Computed values

## ScZr3N4 (space group No. 221)
AM05 results
volume of the conventional unit cell (Z = 1): 93.35 Å³

## In2WO7 (space group No. 2)
r2SCAN+rVV10 results
cell volume V (40 atoms): 502.8 Å³

## BeSi4O9 (space group No. 5)
HSE06 results
unit cell volume (Z = 4): 680.4 Å³
volume per atom: 12.15 Å³

## Cd2Mg4S5Se (space group No. 156)
PET-OMat-S (machine-learned potential) results
unit-cell volume (Z = 1): 296.4 Å³

## Sc5Pd4Zn (space group P4/mmm)
r2SCAN results
unit cell volume: 179.8 Å³
number of atoms in the cell: 10

## Pb3CoRhO6 (space group No. 15)
PBE+U results
volume of the conventional unit cell: 656.5 Å³
number of atoms in the cell: 44

## LaOs2 (space group No. 194)
r2SCAN0 results
volume of the unit cell (12 atoms): 227.2 Å³
volume per atom: 18.93 Å³

## La2Sc (space group Cmcm)
MACE-MPA-0 (machine-learned potential) results
volume of the unit cell: 395.6 Å³
number of formula units Z: 4